Computed values

When AgYBaO₃ in P2₁/m (at 600 K) is calculated with r2SCAN, the cutoff frequency for 50% of the phonon heat transport in 100 nm grains is 53 cm⁻¹ and the cutoff frequency for 90% of the phonon heat transport in 100 nm grains is 260 cm⁻¹.

We ran r2SCAN+rVV10 on Ga₂Sr₈O in C2/m and found that its saturation magnetisation μ_0M_s is 0.004 T and its degree of spin polarisation at the Fermi energy is -2 %.

We ran HSE06 on HfP₂S₆ in P4₂/m and found that its computed direct band gap is 3.07 eV, its computed E_g (with SOC) is 2.70 eV and its computed smallest same-k valence-to-conduction gap with SOC is 3.06 eV.

When HgKSbS₃ in C2/c is calculated with r2SCAN+rVV10, the Sb 5p electron count per atom (filled states) is 2.6, the S 3p electron count per atom (filled states) is 4.9 and the barycentre of the filled part of the S 3p band referenced to the valence band edge E_v is -2.12 eV.

We ran r2SCAN+rVV10 on P4S7 in P21/c and found that its density is 2.21 g/cm^3, its signed distance to the hull of all other phases (positive above) is -16 meV atom⁻¹ and its cohesive energy of the solid is 3.47 eV atom⁻¹. When it is measured, the density is 2.19 g/cm³.

When electrons in BaGeO3 in P212121 is calculated with HSE06 with spin–orbit coupling, the S at carrier concentration 1e+18 cm⁻³ and T = 900 K is -526 uV/K, the S at carrier concentration 1e+19 cm⁻³ and T = 900 K is -330 uV/K and the S at carrier concentration 1e+20 cm⁻³ and T = 900 K is -150 uV/K.

We ran r2SCAN with spin–orbit coupling on conduction-band electrons in kesterite copper zinc tin sulfide (remark: The undoped crystal's own electrons and holes change the coefficient by 10 μV/K or more up to 10¹⁸ per cm³ at 600 K and up to 10¹⁹ at 900 K, and the second set's often at heavier doping and lower temperature too. Those values hang on the gap, and on giving electrons and holes the same relaxation time. r2SCAN usually makes a gap too narrow. HSE06 gives these bands a gap of 1.32 eV) and found that its (S²σ/τ)_max at room temperature subject to abs(S) ≥ 100 μV/K is 1.3 ×10¹⁰ W/(m K² s), its (S²σ/τ)_max at T = 600 K subject to abs(S) ≥ 100 μV/K is 4.1 ×10¹⁰ W/(m K² s) and its (S²σ/τ)_max at T = 900 K subject to abs(S) ≥ 100 μV/K is 23 ×10¹⁰ W/(m K² s).

We ran r2SCAN on SrSiN₂(110) surface in P2₁/c (top layer N, then Si, N and Sr, from the bulk band edges) and found that its surface ionization potential is 4.36 eV.

We ran r2SCAN on scheelite-type silver pertechnetate and found that its stiffness coefficient c11 is 70.6 GPa, its stiffness coefficient c12 is 32.7 GPa, its stiffness coefficient c13 is 44.0 GPa, its stiffness coefficient c33 is 67.5 GPa, its stiffness coefficient c44 is 12.8 GPa and its stiffness coefficient c66 is 14.1 GPa.

When RuNi₄Nb in F4̄3m is calculated with r2SCAN (remark: metallic, and in good metals electrons carry most of the heat), the B/G is 1.96, the v_l is 6.44 km/s, the transverse speed of sound is 3.55 km/s, the average sound speed v_avg is 3.95 km/s, the T_D is 514 K and the minimum lattice thermal conductivity is 1.4 W m⁻¹ K⁻¹.

When Ga₅NiLa₃ in P6̄2m is calculated with r2SCAN, the real permittivity ε′ at 633 nm is 1.8 and the ε″(633 nm) is 30.

When Sc4Ir2In5 in P2/m is calculated with r2SCAN, the lightness in the CIE L*a*b* color space is 79, the CIELAB a* is 0.00, the color parameter b* is 6 and the C*_ab is 6.

When MnCs₂P₂Se₆ in P2₁/c is calculated with r2SCAN+rVV10, the energy above the convex hull is 0.0 meV atom⁻¹, the cohesive energy of the solid is 3.40 eV atom⁻¹ and the density is 4.34 g/cm^3.

When Ir₅CuS₈ in F4̄3m is calculated with r2SCAN, the magnetic moment per atom is 0.14 μB/atom.

We ran r2SCAN on Y₃O₄Br in Cmcm (at 600 K) and found that its cubic anharmonic force as a percentage of the harmonic force at classical thermal displacements is 21, its percentage of the inverse lifetime of heat-carrying phonons due to four-phonon collisions is 15 and its percentage contribution of tunneling to thermal conductivity is 12.

We ran r2SCAN on dilute barium substituting for vanadium (Ba_V) in V₂B₃ in Cmcm (remark: with a chemical potential of -1.53 eV for the replaced atom) and found that its enthalpy of solution from the pure element is 10.37 eV.

We ran r2SCAN on Zn₂PtIr₂MgY₃ in Amm2 and found that its yttrium 4d density of states at the Fermi energy per eV per yttrium atom is 0.76, its iridium 5d density of states at the Fermi energy per eV per iridium atom is 0.39, its platinum 5d density of states at the Fermi energy per eV per platinum atom is 0.14 and its zinc 3d density of states at the Fermi energy per eV per zinc atom is 0.010.

When orthorhombic perovskite yttrium scandate is calculated with r2SCAN, the κ_lat along the highest-conductivity axis (T = 300 K, r²SCAN) is 3.72 W m⁻¹ K⁻¹.

When ZnBeTe2 in P-4m2 (temperature: 300, mass of: Zn, mass: 9.0) is calculated with Boltzmann equation in r2SCAN+rVV10, with Zn's mass set to 9, the Tr(κ_ph)/3 at room temperature from the phonon Boltzmann equation at the r2SCAN level, with one atomic species assigned a different mass is 36.87 W m⁻¹ K⁻¹, the lattice thermal conductivity along the most conductive direction at room temperature (BTE, r2SCAN, atomic mass of one element changed) is 38.30 W m⁻¹ K⁻¹, the r2SCAN BTE phonon thermal conductivity κ_ph in the direction of poorest heat conduction at room temperature, with one element assigned a different mass is 34.02 W m⁻¹ K⁻¹, the ratio of maximum to minimum directional lattice thermal conductivity at room temperature from the Boltzmann transport equation with r2SCAN and an altered atomic mass for one element is 1.13, the κ_lat (avg., isotopically pure, 300 K, r2SCAN-BTE, mass of one element modified) is 45.02 W m⁻¹ K⁻¹ and the average phonon linewidth-to-frequency ratio at room temperature from the r2SCAN Boltzmann transport equation with the mass of one element modified is 0.57 %.

We ran r2SCAN+rVV10 on GaCsSe₂(100) surface in C2/m and found that its surface energy per unit area is 0.22 J/m2.

When Ni₃CoSi₄(100) surface in P2₁/m (top layer half a plane of Ni, then Si) is calculated with r2SCAN, the surface energy per unit area is 2.74 J/m2.

When corkite (PbFe₃PO₁₄SH₆) is calculated with r2SCAN+U and HSE06 (remark: signs depend on the cell's orientation), the e15 is -0.29 C/m2, the e22 is 0.29 C/m2, the e31 is 0.00 C/m2 and the e33 is -0.37 C/m2.

We ran HSE06 on Be vacancy in BeTe in F-43m (remark: further charges may be stable) and found that its (-/2-) defect level above the top of the valence band is 1.04 eV and its (-/2-) defect level below the bottom of the conduction band is 1.66 eV.

When Ti₅TaO₁₂ in C2/m is calculated with PET-OMat-S (machine-learned potential), the modulus of rigidity (Hill average) is 104.1 GPa, the VRH Young's modulus is 267.9 GPa, the Hill-averaged Poisson ratio is 0.287, the longitudinal sound speed in the polycrystalline material is 8.218 km/s, the speed of sound (shear waves, polycrystal) is 4.495 km/s and the Debye temperature from elastic constants is 671.8 K.

We ran r2SCAN on ZrO₆S in Pnma and found that its V/N is 13.9 Å³ per atom.

We ran MACE-MPA-0 (machine-learned potential) on GaTa₄C₂P in P6̄m2 and found that its elastic stiffness c44 is 156.1 GPa, its Hill-averaged Poisson ratio is 0.266, its longitudinal sound speed in the polycrystalline material is 5.556 km/s, its speed of sound (shear waves, polycrystal) is 3.137 km/s and its Debye temperature from elastic constants is 433.1 K.

We ran HSE06 on C14H13CuN5O2 in P-1 and found that its largest absolute integrated magnetization in any Cu atomic sphere is 0.68 Bohr magnetons.

We ran r2SCAN shifted to the HSE06 gap on BiLuO₄ in P2/c and found that its computed excess of the optical onset over the energy gap is 0.08 eV, its E_onset (direct absorption, α = 10/μm) is 2.68 eV, its α at 589 nm (direct transitions only) is 1.2 per μm and its η_max of an ideal 0.5 μm thick solar cell (direct transitions only) is 19.6 %.

When hydrogen in an interstitial position (Hᵢ) in AlGaN₂ in Pmc2₁ is calculated with r2SCAN, the binding energy E_b of one inserted H atom is -2.95 eV, the effective volume of one added hydrogen atom is 2.4 Å³ and the total magnetic moment of the cell with one extra H atom relative to the pristine cell is 1 Bohr magnetons.

We ran r2SCAN with independent particles and HSE06's gap on Dy6ZnTiO12 in Cm (gap: HSE06, wavelength: 589, thickness: 500) and found that its spread of the absorption onset energy E_onset between polarisations is 0.08 eV, its linear absorption coefficient at a wavelength of 589 nm is 0.00 per μm, its theoretical maximum solar cell efficiency for a film 500 nm thick is 0.0 %, its independent-particle electronic dielectric constant is 3.81 and its Abbe number (ν_d) is 43.4.

When LaMg6Ag2 in P4/mmm is calculated with r2SCAN, the average Bader charge of La is 1.50 e, the average Bader charge of Mg is 0.52 e and the average Bader charge of Ag is -2.31 e.

We ran r2SCAN on scheelite-type gadolinium vanadate and found that its magnetic moment per atom is 0.00 μB/atom.